Simulation summary

crystal	space group	functional	TCR at 300 K [% per K]	ρ(77 K) [μΩ-cm]	resistivity of a 8 nm nanowire along the most favorable of the three axes at 300 K [μΩ-cm]	current-weighted MFP at 300 K [nm]	Drude momentum relaxation time at 300 K [fs]	electronic thermal conductivity from the Wiedemann–Franz law at 300 K [W/m·K]
intermetallic Zr6CuBi2	No. 189	r2SCAN meta-GGA	0.36	10	33	3.5	10	12
NiIn2	Fm-3m	r2SCAN meta-GGA	0.35	0.86	15	18	17	150
ScTe2 (scandium telluride)	No. 71	r2SCAN meta-GGA	0.35	7.9	19	5.9	7.4	18
Y2NiCu	Amm2	r2SCAN meta-GGA	0.35	4.4	29	6.6	13	30
YZn5	P6/mmm	r2SCAN meta-GGA	0.35	3.0	22	9.4	11	46
Ge1 Sb1 Ti1	No. 129	PBEsol + spin-orbit coupling	0.38	2.8	36	8.4	14	33
Zr5Sn3B (zirconium tin boride)	No. 193	r2SCAN meta-GGA	0.37	9.2	35	4.8	12	13
D024 ZrPd3	No. 194	r2SCAN meta-GGA	0.36	2.3	51	30	38	49
AuCu3-type ScIn3	-	r2SCAN meta-GGA	0.35	2.8	31	8.4	8.2	48